{"formula": "Ba2C5Ca2Ni3 (100)", "sg": "C2/m", "case": "top layer Ca, then C", "xc": "DFT-r2SCAN", "surface energy [J/m2]": 0.8}
{"formula": "Ba2CdTe3", "sg": "Pnma", "case": "(101) surface", "xc": "DFT-r2SCAN", "surface energy [J/m2]": 0.4}
{"formula": "Ag6AsGe6Sb5Se18 (-111)", "sg": "P1", "xc": "DFT-r2SCAN", "surface energy [J/m2]": 0.3}
{"formula": "Zr3C2", "sg": "R-3m", "case": "(0001) surface", "xc": "r2SCAN+rVV10", "surface energy [J/m2]": 1.7}